{"formula": "HgV2O6", "sg": "Pbca", "xc": "DFT-r2SCAN", "electric field gradient (EFG) Vzz at vanadium nuclei [×10²¹ V/m²]": 3.71, "V quadrupolar asymmetry parameter ηQ": 0.11, "magnitude of the V quadrupole coupling constant [MHz]": 4.67, "position of the highest-frequency peak in the vanadium NQR spectrum [MHz]": 0.999}
{"formula": "strontium iron nitride Sr3FeN3", "sg": "No. 176", "xc": "DFT-r2SCAN", "electric field gradient (EFG) Vzz at strontium nuclei [×10²¹ V/m²]": 7.97, "Sr quadrupolar asymmetry parameter ηQ": 0.11, "magnitude of the Sr quadrupole coupling constant [MHz]": 58.8, "position of the highest-frequency peak in the strontium NQR spectrum [MHz]": 9.79, "electric field gradient (EFG) Vzz at iron nuclei [×10²¹ V/m²]": -1.37, "Fe quadrupolar asymmetry parameter ηQ": 0.00}
{"formula": "intermetallic Y3Co2Ga", "sg": "No. 123", "xc": "DFT-r2SCAN", "electric field gradient (EFG) Vzz at cobalt nuclei [×10²¹ V/m²]": 1.09, "Co quadrupolar asymmetry parameter ηQ": 0.00, "magnitude of the Co quadrupole coupling constant [MHz]": 11.1, "position of the highest-frequency peak in the cobalt NQR spectrum [MHz]": 2.37, "electric field gradient (EFG) Vzz at gallium nuclei [×10²¹ V/m²]": -4.05, "Ga quadrupolar asymmetry parameter ηQ": 0.00}
{"formula": "YTiCo", "sg": "P4/nmm", "xc": "DFT-r2SCAN", "electric field gradient (EFG) Vzz at cobalt nuclei [×10²¹ V/m²]": -0.54, "Co quadrupolar asymmetry parameter ηQ": 0.00, "magnitude of the Co quadrupole coupling constant [MHz]": 5.51, "position of the highest-frequency peak in the cobalt NQR spectrum [MHz]": 1.18}
{"formula": "intermetallic Rh2In2Sn", "sg": "No. 127", "xc": "DFT-r2SCAN", "electric field gradient (EFG) Vzz at tin nuclei [×10²¹ V/m²]": 27.5, "Sn quadrupolar asymmetry parameter ηQ": 0.00}
{"formula": "cesium beryllium hafnium telluride Cs2BeHfTe4", "sg": "No. 70", "xc": "r²SCAN+rVV10", "electric field gradient (EFG) Vzz at tellurium nuclei [×10²¹ V/m²]": 18.6, "Te quadrupolar asymmetry parameter ηQ": 0.16}
{"formula": "C12H24Cl4CuN6O8S2", "sg": "P-1", "xc": "r²SCAN+rVV10", "electric field gradient (EFG) Vzz at copper nuclei [×10²¹ V/m²]": -8.29, "Cu quadrupolar asymmetry parameter ηQ": 0.04, "magnitude of the Cu quadrupole coupling constant [MHz]": 44.1, "position of the highest-frequency peak in the copper NQR spectrum [MHz]": 22.1, "electric field gradient (EFG) Vzz at sulfur nuclei [×10²¹ V/m²]": -1.38, "S quadrupolar asymmetry parameter ηQ": 0.33}
{"formula": "CuBSe2", "sg": "No. 12", "xc": "DFT-r2SCAN", "electric field gradient (EFG) Vzz at copper nuclei [×10²¹ V/m²]": 2.90, "Cu quadrupolar asymmetry parameter ηQ": 0.38, "magnitude of the Cu quadrupole coupling constant [MHz]": 15.4, "position of the highest-frequency peak in the copper NQR spectrum [MHz]": 7.90, "electric field gradient (EFG) Vzz at boron nuclei [×10²¹ V/m²]": -2.16, "B quadrupolar asymmetry parameter ηQ": 0.09}
{"formula": "C4H3KN2O4", "sg": "C2/c", "xc": "r²SCAN+rVV10", "electric field gradient (EFG) Vzz at potassium nuclei [×10²¹ V/m²]": -1.72, "K quadrupolar asymmetry parameter ηQ": 0.86, "magnitude of the K quadrupole coupling constant [MHz]": 2.50, "position of the highest-frequency peak in the potassium NQR spectrum [MHz]": 1.40}
{"formula": "CuV2O6 (copper metavanadate)", "sg": "No. 15", "xc": "r²SCAN+U", "electric field gradient (EFG) Vzz at copper nuclei [×10²¹ V/m²]": -17.9, "Cu quadrupolar asymmetry parameter ηQ": 0.05, "magnitude of the Cu quadrupole coupling constant [MHz]": 95.4, "position of the highest-frequency peak in the copper NQR spectrum [MHz]": 47.7, "electric field gradient (EFG) Vzz at vanadium nuclei [×10²¹ V/m²]": 2.88, "V quadrupolar asymmetry parameter ηQ": 0.99}
{"formula": "EuTi(BO3)2", "sg": "No. 148", "xc": "DFT-r2SCAN", "electric field gradient (EFG) Vzz at europium nuclei [×10²¹ V/m²]": -4.56, "Eu quadrupolar asymmetry parameter ηQ": 0.00, "magnitude of the Eu quadrupole coupling constant [MHz]": 99.7, "position of the highest-frequency peak in the europium NQR spectrum [MHz]": 29.9, "electric field gradient (EFG) Vzz at titanium nuclei [×10²¹ V/m²]": 0.36, "Ti quadrupolar asymmetry parameter ηQ": 0.00}
{"formula": "T2-phase Ta5GeB2", "xc": "DFT-r2SCAN", "electric field gradient (EFG) Vzz at germanium nuclei [×10²¹ V/m²]": 4.30, "Ge quadrupolar asymmetry parameter ηQ": 0.00, "magnitude of the Ge quadrupole coupling constant [MHz]": 20.4, "position of the highest-frequency peak in the germanium NQR spectrum [MHz]": 3.40, "electric field gradient (EFG) Vzz at boron nuclei [×10²¹ V/m²]": 0.74, "B quadrupolar asymmetry parameter ηQ": 0.16}
{"formula": "CoFeRhSe4", "sg": "P4122", "xc": "DFT-r2SCAN", "electric field gradient (EFG) Vzz at cobalt nuclei [×10²¹ V/m²]": -2.81, "Co quadrupolar asymmetry parameter ηQ": 0.07, "magnitude of the Co quadrupole coupling constant [MHz]": 28.5, "position of the highest-frequency peak in the cobalt NQR spectrum [MHz]": 6.11, "electric field gradient (EFG) Vzz at iron nuclei [×10²¹ V/m²]": 12.9, "Fe quadrupolar asymmetry parameter ηQ": 0.24}
{"formula": "intermetallic Ti4MnCo", "sg": "No. 123", "xc": "DFT-r2SCAN", "electric field gradient (EFG) Vzz at manganese nuclei [×10²¹ V/m²]": -0.39, "Mn quadrupolar asymmetry parameter ηQ": 0.00, "magnitude of the Mn quadrupole coupling constant [MHz]": 3.11, "position of the highest-frequency peak in the manganese NQR spectrum [MHz]": 0.932, "electric field gradient (EFG) Vzz at cobalt nuclei [×10²¹ V/m²]": -1.01, "Co quadrupolar asymmetry parameter ηQ": 0.00}
{"formula": "niobium molybdenum sulfide NbMoS3", "sg": "No. 11", "xc": "DFT-r2SCAN", "electric field gradient (EFG) Vzz at niobium nuclei [×10²¹ V/m²]": -3.14, "Nb quadrupolar asymmetry parameter ηQ": 0.27, "magnitude of the Nb quadrupole coupling constant [MHz]": 24.3, "position of the highest-frequency peak in the niobium NQR spectrum [MHz]": 4.02, "electric field gradient (EFG) Vzz at molybdenum nuclei [×10²¹ V/m²]": -9.43, "Mo quadrupolar asymmetry parameter ηQ": 0.14}
{"formula": "Tl2ScP2S7", "sg": "No. 5", "xc": "r²SCAN+rVV10", "electric field gradient (EFG) Vzz at scandium nuclei [×10²¹ V/m²]": -2.40, "Sc quadrupolar asymmetry parameter ηQ": 0.42, "magnitude of the Sc quadrupole coupling constant [MHz]": 12.8, "position of the highest-frequency peak in the scandium NQR spectrum [MHz]": 2.69}